{"formula": "MgCdCo2O4", "sg": "#160", "xc": "GGA-PBEsol", "unit-cell volume (hexagonal axes) [Å³]": 295.3, "number of formula units Z": 3}
{"formula": "TaNbN2", "sg": "P31m", "xc": "HISS", "volume of the unit cell (12 atoms) [Å³]": 133.9}
{"formula": "AlAsO4", "sg": "#216", "xc": "PET-MAD-S 1.6 (machine-learned potential)", "volume of the conventional unit cell (24 atoms) [Å³]": 475.6}
{"formula": "MgZn4O5", "sg": "#166", "xc": "GGA-PBEsol", "cell volume (hexagonal axes) [Å³]": 290.2, "number of formula units Z": 3}
{"formula": "Ti2N", "sg": "Pbcn", "xc": "GGA-PBEsol", "cell volume [Å³]": 143.5, "number of atoms in the cell": 12}
{"formula": "YScCl6", "sg": "#146", "xc": "PET-OMAD-S+D3(BJ) (machine-learned potential)", "conventional cell volume (hexagonal axes) [Å³]": 624.2, "number of formula units Z": 3}
{"formula": "Mn2CrCl6", "sg": "#12", "xc": "r²SCAN+U", "cell volume [Å³]": 434.0, "number of formula units Z": 2, "volume per atom [Å³]": 24.11}
{"formula": "LaAl3", "sg": "#166", "xc": "r²SCAN", "volume of the conventional unit cell (hexagonal axes) [Å³]": 760.4, "number of atoms in the cell": 36}
{"formula": "Lu2OSe2", "sg": "#11", "xc": "r²SCAN+rVV10", "unit cell volume (Z = 2) [Å³]": 211.8, "volume per atom [Å³]": 21.18}
{"formula": "CdHg4Se5", "sg": "#44", "xc": "r²SCAN", "cell volume V [Å³]": 588.4, "number of atoms in the cell": 20}
{"formula": "Si2GeC", "sg": "#115", "xc": "GGA-PBEsol", "unit cell volume (Z = 1) [Å³]": 59.64}
{"formula": "BaY2ZnSe5", "sg": "#140", "xc": "HSE", "conventional cell volume [Å³]": 909.4, "number of atoms in the cell": 36, "volume per atom [Å³]": 25.26}
{"formula": "Li2SrHfO4", "sg": "#121", "xc": "r²SCAN", "unit cell volume [Å³]": 202.2, "number of formula units Z": 2}
{"formula": "BaSiO3", "sg": "#166", "xc": "SevenNet-0 (machine-learned potential)", "unit cell volume (hexagonal axes, Z = 9) [Å³]": 551.7}
{"formula": "Li5Mn3Fe2O10", "sg": "#2", "xc": "r²SCAN+U", "volume of the unit cell [Å³]": 182.4, "number of atoms in the cell": 20, "volume per atom [Å³]": 9.120}
{"formula": "MgYPt2", "sg": "#225", "xc": "PET-OMAD-S (machine-learned potential)", "cell volume [Å³]": 292.2, "number of formula units Z": 4}
{"formula": "BaMnNiAs2", "sg": "#129", "xc": "r²SCAN", "volume of the conventional unit cell (Z = 2) [Å³]": 217.3, "volume per atom [Å³]": 21.73}
{"formula": "Mn3Co3Sn2", "sg": "Amm2", "xc": "r²SCAN", "remark": "doubtful", "unit cell volume [Å³]": 239.5, "number of formula units Z": 2}
{"formula": "ScTaO4", "sg": "#115", "xc": "r²SCAN+D3(BJ)", "unit cell volume [Å³]": 62.46, "number of formula units Z": 1}
{"formula": "LaOsSi3", "sg": "#107", "xc": "GGA-PBEsol", "volume of the unit cell [Å³]": 179.4, "number of formula units Z": 2}
{"formula": "simple cubic Bi", "xc": "GGA-PBEsol", "unit cell volume [Å³]": 33.33, "number of atoms in the cell": 1, "volume per atom [Å³]": 33.33}
{"formula": "Hf5ZrN6", "sg": "#12", "xc": "GGA-PBEsol", "conventional cell volume [Å³]": 275.3, "number of formula units Z": 2}
{"formula": "(NH4)3Ta2(NH)3Cl7", "sg": "Cmcm", "xc": "r²SCAN+rVV10", "cell volume V (120 atoms) [Å³]": 1595}
{"formula": "wurtzite GaP", "xc": "MACE-MPA-0 (machine-learned potential)", "volume of the conventional unit cell (4 atoms) [Å³]": 83.96}
{"formula": "β-HgS", "sg": "#216", "xc": "r²SCAN0", "unit cell volume (8 atoms) [Å³]": 204.1, "volume per atom [Å³]": 25.51}
{"formula": "NiSi16N31", "sg": "#146", "xc": "PBE0", "cell volume V (hexagonal axes, Z = 3) [Å³]": 1067, "volume per atom [Å³]": 7.410}
{"formula": "La4MnFe3O12", "sg": "#2", "xc": "PBE+U", "unit cell volume [Å³]": 250.6, "number of formula units Z": 1, "volume per atom [Å³]": 12.53}
{"formula": "CsMn2SnBr8", "sg": "#147", "xc": "r²SCAN+U+rVV10", "cell volume [Å³]": 390.4, "number of formula units Z": 1}
{"formula": "NaPtO6I", "sg": "#149", "xc": "r²SCAN", "unit cell volume (Z = 1) [Å³]": 117.2}
{"formula": "Sr5Se4Te", "sg": "#87", "xc": "r²SCAN", "cell volume V [Å³]": 644.9, "number of formula units Z": 2}
{"formula": "melilite-type Ba2CuGe2O7", "xc": "HSE", "unit cell volume (24 atoms) [Å³]": 394.0}
{"formula": "W3Si2", "sg": "P4/mbm", "xc": "GGA-PBEsol", "volume of the conventional unit cell (10 atoms) [Å³]": 141.8, "volume per atom [Å³]": 14.18}